First-principles data

formula & space group & functional & result \\
\hline
Cu₂CdSiO₄ & P-3m1, trigonal & DFT-PBE & conventional cell volume 100.1 Å³; number of atoms in the cell 8 \\
Cu₂OSe & I-42d, tetragonal & DFT-PBEsol & unit cell volume (Z = 4) 235.2 Å³ \\
Sn3GeO8 & Pmmm & rigid-ion Morse (force field) & cell volume 135.8 Å³; number of formula units Z 1 \\
TiSi₂C₃ & P6₃mc, hexagonal & DFT (r2SCAN) & unit-cell volume 134.9 Å³; number of formula units Z 2 \\
MgBeSe2 & I-42d & r²SCAN+rVV10 & volume of the unit cell 338.1 Å³; number of atoms in the cell 16; volume per atom 21.13 Å³ \\
iridium tetrafluoride (IrF₄) & Fdd2, orthorhombic & DFT (r2SCAN) & cell volume V (Z = 8) 512.0 Å³ \\
Ti2AuCu & P4mm & PET-OMAD-S (machine-learned potential) & volume of the conventional unit cell 60.44 Å³; number of atoms in the cell 4 \\
Ti2GeSi3 & Amm2 & DFT (r2SCAN) & cell volume V (12 atoms) 175.9 Å³ \\
Li₂CdSb (lithium cadmium antimonide) & Fm-3m, cubic & PET-MAD-S 1.6 (machine-learned potential) & volume of the conventional unit cell (Z = 4) 309.7 Å³; volume per atom 19.35 Å³ \\
intermetallic Ca₃PdSn₃Bi₂ & P-62m, hexagonal & r²SCAN+rVV10 & volume of the conventional unit cell 246.8 Å³; number of formula units Z 1 \\
ScPS & P4/nmm, tetragonal & DFT (r2SCAN) & volume of the conventional unit cell (6 atoms) 99.84 Å³; volume per atom 16.64 Å³ \\
AlB5As6 & Pm & rev-vdW-DF2 & unit cell volume (Z = 1) 184.2 Å³ \\
LiTiNO & P-6m2 & DFT (LDA) & unit cell volume 38.92 Å³; number of atoms in the cell 4 \\
rubidium hexachloroplumbate (Rb₂PbCl₆) & P-3m1, trigonal & mBEEF & unit cell volume 280.7 Å³; number of formula units Z 1 \\
silicon carbide (SiC) & P6₃/mmc, hexagonal & PET-OMat-S (machine-learned potential) & volume of the unit cell (Z = 2) 33.94 Å³; volume per atom 8.485 Å³ \\
MnPtCoGe (manganese platinum cobalt germanide) & F-43m, cubic & MACE-MPA-0 (machine-learned potential) & cell volume (16 atoms) 220.0 Å³ \\